| Formula | Space group | Case | Functional | Result |
|---|---|---|---|---|
| Zr2ON2 | P1 | conduction-band electrons | r2SCAN with spin–orbit coupling | thermoelectric power (TEP) at 600 K with doping of 1e+18 per cubic centimetre -531 uV/K; thermoelectric power (TEP) at 600 K with doping of 1e+19 per cubic centimetre -334 uV/K; thermoelectric power (TEP) at 600 K with doping of 1e+20 per cubic centimetre -153 uV/K; thermoelectric power (TEP) at 600 K with doping of 1e+21 per cubic centimetre -34 uV/K |
| La3Ni3Ir | Cmcm | - | DFT (r2SCAN) | Bader volume averaged over La sites 22.5 Å³; Bader volume averaged over Ni sites 17.5 Å³; Bader volume averaged over Ir sites 24.6 Å³ |
| Zr5AgSn3 (10-10) | P63/mcm | terminated by Sn over Zr | DFT (r2SCAN) | E_surf 1.37 J/m^2 |
| Sc5Ni2PtIn2 | P4/mbm | - | DFT (r2SCAN) | unscreened free-carrier plasma energy ħω_p 2.94 eV; lowest principal unscreened plasma frequency 2.66 eV; ħω of the lowest plasmon 12.68 eV; plasmonic figure of merit −ε′/ε″ at 633 nm 0.04; solar energy absorption of an opaque layer 42 %; daylight transmittance of a 10 nm film 28 % |
| TaNiGa (100) | F-43m | terminated by TaGa over Ni | DFT (r2SCAN) | WF 4.26 eV |
| BaAgInP2 | C2/m | - | r2SCAN+rVV10 | convex hull distance ΔE_hull 99 meV/atom; E_coh per atom 3.62 eV/atom; crystallographic density D_x 5.36 g/cm³ |
| Na2ThGeSe4 | P2/m | - | r2SCAN+rVV10 shifted to the HSE06 gap | zero-frequency electronic refractive index 2.73; electronic contribution to the dielectric constant 7.45; refractive index n (λ = 589 nm) 3.05; Δn (long-wavelength limit) 0.311; birefringence (λ = 589 nm) 0.471; E_onset (direct absorption, α = 1/μm) 2.64 eV |
| Ag2Mg2Fe(AsO4)3 | C2/c | - | r2SCAN+U | largest atomic magnetic moment 4.03 μ_B; magnetization 0.00 T; E(lowest non-FM order) − E(FM) -8 meV per magnetic atom |